We ran r²SCAN+rVV10 on LiCl(100)/Si2N2O(110) and found that its ideal work of separation (W_sep) is 1.12 J/m^2, its closest atomic contact across the interface is 1.96 Å and its interfacial dipole energy is -0.841 eV.
We ran r²SCAN+rVV10 on Pnma CaSnO3(100) on Fd-3m La2Zr2O7(110) and found that its ideal work of separation (W_sep) is 1.20 J/m^2, its closest atomic contact across the interface is 2.11 Å and its interfacial dipole energy is 0.91 eV.
We ran r²SCAN+rVV10 on Ir(111)/TiSi(210) (FeB type) (remark: this method failed its lab check) and found that its separation work is 4.72 J/m^2, its effective work of adhesion min(W_sep, 2γ_metal) is 4.72 J/m^2 and its wetting angle is 51 degrees.
When P-31m Ta2N(0001) on F-43m AlSb(111)B is calculated with r²SCAN+rVV10 (remark: this method failed a lab check: work of separation), the ideal work of separation (W_sep) is 3.33 J/m^2.
We ran r²SCAN+rVV10 on Fd-3m HfMo2(100) on Pnma PtSi(100) and found that its ideal work of separation (W_sep) is 5.00 J/m^2, its closest atomic contact across the interface is 2.41 Å and its Φ(HfMo2) − Φ(PtSi) is -1.55 eV.
When P6/mmm ZrB2(10-11) on P2/c ScNbO4(010) is calculated with r²SCAN+rVV10 (remark: this method failed a lab check: work of separation), the ideal work of separation (W_sep) is 1.39 J/m^2.
We ran r²SCAN+rVV10 on Au(001)/Si-terminated CoSi(111) (FeSi type) and found that its separation work is 2.80 J/m^2, its effective work of adhesion min(W_sep, 2γ_metal) is 2.79 J/m^2 and its interfacial separation is 1.29 Å.
When P63/mmc Ti(0001) on R-3c LaCuO3(11-20) is calculated with r²SCAN+rVV10, the ideal work of separation (W_sep) is 7.58 J/m^2, the closest atomic contact across the interface is 1.92 Å and the Φ(Ti) − Φ(LaCuO3) is -1.37 eV.